We ran r2SCAN+U on maricite sodium iron(II) phosphate and found that its lowest optical vibration is 85 cm⁻¹.